First-principles data

* V3WAl2C2 (P3m1): HSE06 (remark: doubtful: it includes the strain energy of another functional's geometry) formation energy from the elements -0.5 eV/atom
* 1T-silicon ditelluride, +1.2% biaxial strain in the (0001) plane: LDA (remark: without LO-TO splitting) highest phonon wavenumber at q = 0 (without LO–TO splitting) 310 1/cm
* CsAlSe3 (Cc), -0.8% biaxial strain in the (001) plane: PBEsol minimum optical phonon frequency ω_min at the Γ point (imaginary modes negative) 22.09 1/cm
* Sb5P, sheet: SevenNet-l3i5 (machine-learned potential) (remark: doubtful: it relaxed to a cell whose proportions differ from the given one's by over 8%) formation energy from the elements 0.1 eV/atom
* YZr3Al8 (R3m): r²SCAN incompressibility 110 GPa
* Pd3Cd (Pm-3m): revTPSS V/N 16 Å^3/atom
* Rb2Cu2ZrSe4 (C2/m): r2SCAN+rVV10 electronic density of states at the Fermi level N(EF) 0.059 per eV per atom
* CaHClF2 (P21/m): r2SCAN+SOC r²SCAN energy gap with spin-orbit interaction 6.39 eV
* α-molybdenum trioxide (Pnma), +1.6% biaxial strain in the (100) plane: HSE06+BSE Eb (lowest direct exciton) 1.321 eV, photon energy of the first optically allowed exciton resonance 3.681 eV, index of refraction at 589 nm (excitons included) 2.458 [experiment: unstrained MoO3 (Pnma): refractive index = 2.3]
* AgZn2GaSe4 (I-42m): AMSET (on HSE06's bands) electron mobility (μe) in the PD 505.3 cm2/V·s, hole mobility in the photodiode 38.9 cm2/V·s
* Sr3SiO5 (I4/mcm), electrons: r2SCAN+SOC Seebeck coefficient at 900 K and a carrier concentration of 1e+18 cm⁻³ -686 μV/K, Seebeck coefficient at 900 K and a carrier concentration of 1e+19 cm⁻³ -489 μV/K, Seebeck coefficient at 900 K and a carrier concentration of 1e+20 cm⁻³ -301 μV/K, Seebeck coefficient at 900 K and a carrier concentration of 1e+21 cm⁻³ -140 μV/K
* Cd3HgZn2TeSe5 (Cm): PBEsol VRH shear modulus G 18.19 GPa, VRH Young's modulus 48.98 GPa, highest zone-center phonon frequency of the computed cell 208.3 1/cm, energy relative to the composition-weighted average of Cd3HgZn2Te6 and Cd3HgZn2Se6 in their Cm forms 7.205 meV/atom, Poisson's ratio (Hill) 0.346, polycrystalline P-wave velocity 3.569 km/s